Na5Pr4Si4O16F (I-4) / DFT (r2SCAN) / C16 2.3 GPa
La4SnBiSe2 (P2/m) / r²SCAN+rVV10 / C46 19.7 GPa
CuZnV2O7 (C2) / r²SCAN and HSE06 / C11 64.1 GPa / C12 43.0 GPa / C13 43.7 GPa / C22 147 GPa / C23 77.1 GPa / C33 151 GPa
Ti3NbGa2N2 (P3m1) / DFT (r2SCAN) / C11 315 GPa / C12 95.7 GPa / C13 120 GPa / C33 309 GPa / C44 131 GPa / C14 -3.1 GPa
MgRh5Zn4 (P4/mmm) / DFT (r2SCAN) / C11 249 GPa / C12 143 GPa / C13 141 GPa / C33 246 GPa / C44 104 GPa / C66 105 GPa
Ca5Ge3O11 (P-1) / DFT (r2SCAN) / C11 124 GPa / C12 66.2 GPa / C13 37.1 GPa / C22 148 GPa / C23 55.9 GPa / C33 170 GPa
CoIr2 (Cmcm) / DFT (r2SCAN) / C44 223 GPa / C55 201 GPa / C66 216 GPa
SrAuAl4 (Cmcm) / DFT (r2SCAN) / C11 142 GPa / C12 34.0 GPa / C13 56.1 GPa / C22 161 GPa / C23 29.5 GPa / C33 114 GPa
CuSn4 (I4/mmm) / DFT (r2SCAN) / C11 84.1 GPa / C12 55.2 GPa / C13 42.4 GPa / C33 103 GPa / C44 7.0 GPa / C66 32.1 GPa
Sc2Fe3Ga (R-3m) / DFT (r2SCAN) / C11 220 GPa / C12 61.0 GPa / C13 52.3 GPa / C33 201 GPa / C44 59.4 GPa / C14 3.5 GPa
MgHgSe2 (Cm) / r²SCAN+rVV10 / C46 -5.4 GPa
Lu3Y13O24 (P1) / DFT (r2SCAN) / C45 9.3 GPa / C46 0.2 GPa / C56 0.2 GPa
Sr6CuSb2 (P-62m) / r²SCAN+rVV10 / C11 52.4 GPa / C12 19.0 GPa / C13 17.2 GPa / C33 47.7 GPa / C44 20.8 GPa
SrLaAgS3 (Cmcm) / r²SCAN+rVV10 (remark: elastically unstable) / C11 117 GPa / C12 37.2 GPa / C13 28.5 GPa / C22 75.7 GPa / C23 32.0 GPa / C33 87.6 GPa
BaPd5Al2 (Immm) / DFT (r2SCAN) / C44 30.5 GPa / C55 59.1 GPa / C66 36.7 GPa
Au5In (C2/m) / DFT (r2SCAN) / C11 150 GPa / C12 131 GPa / C13 125 GPa / C22 152 GPa / C23 132 GPa / C33 152 GPa
W2As3 (C2/m) / DFT (r2SCAN) / C11 218 GPa / C12 112 GPa / C13 70.8 GPa / C22 215 GPa / C23 90.5 GPa / C33 333 GPa
Ti4FeZn3 (P4/mmm) / DFT (r2SCAN) / C11 186 GPa / C12 85.3 GPa / C13 105 GPa / C33 139 GPa / C44 94.4 GPa / C66 84.1 GPa
Al3O4F (Cc) / DFT (r2SCAN) / C44 131 GPa / C55 117 GPa / C66 106 GPa / C15 -3.3 GPa / C25 12.3 GPa / C35 -21.1 GPa
YTiRuSi2 (I-4m2) / DFT (r2SCAN) / C11 198 GPa / C12 131 GPa / C13 95.5 GPa / C33 267 GPa / C44 70.3 GPa / C66 60.7 GPa
Sr2HfRuO6 (Fm-3m) / DFT (r2SCAN) / C11 359 GPa / C12 95.7 GPa / C44 68.1 GPa
Mn5Si (C2/m) / DFT (r2SCAN) / C11 205 GPa / C12 83.0 GPa / C13 38.6 GPa / C22 181 GPa / C23 93.8 GPa / C33 214 GPa
AsO2 (P-1) / r²SCAN+rVV10 / C11 78.0 GPa / C12 10.0 GPa / C13 33.4 GPa / C22 40.4 GPa / C23 20.7 GPa / C33 143 GPa
Ni2PdSb6 (P-31m) / DFT (r2SCAN) / C11 162 GPa / C12 54.8 GPa / C13 68.0 GPa / C33 127 GPa / C44 71.6 GPa / C15 9.3 GPa
Nb3S5 (P1) / DFT (r2SCAN) / C11 151 GPa / C12 50.8 GPa / C13 50.2 GPa / C22 197 GPa / C23 54.2 GPa / C33 179 GPa
KSb (P21/c) / r²SCAN+rVV10 / C46 -1.3 GPa
MnPSe4 (C2/m) / r²SCAN+rVV10 / C46 -6.8 GPa
Ba6IrCu (R-3) / DFT (r2SCAN) / C15 -1.4 GPa
CrTaS4 (P2/m) / r²SCAN+rVV10 / C11 133 GPa / C12 17.7 GPa / C13 9.7 GPa / C22 151 GPa / C23 9.7 GPa / C33 40.5 GPa
Ag3Bi4O12 (Im-3) / DFT (r2SCAN) / C11 217 GPa / C12 86.9 GPa / C44 42.8 GPa
Sr3Au2Ge2 (C2/m) / DFT (r2SCAN) / C44 26.3 GPa / C55 26.9 GPa / C66 21.8 GPa / C15 3.5 GPa / C25 8.0 GPa / C35 11.3 GPa
monoclinic zinc diarsenide / DFT (r2SCAN) / C44 24.3 GPa / C55 40.2 GPa / C66 42.2 GPa / C15 -4.7 GPa / C25 5.5 GPa / C35 0.9 GPa